Computed values

Task: estimate the rMS-RPBEl result for CaIr2In2 (I4/mmm) (started as Fmmm).
Answer: N(E) within ~0.2 eV of EF 0.439 states/eV per atom

Q: What does mBEEF give for GeNbW (P4/nmm)?
A: The N(E) within ~0.2 eV of EF is 0.627 states/eV per atom.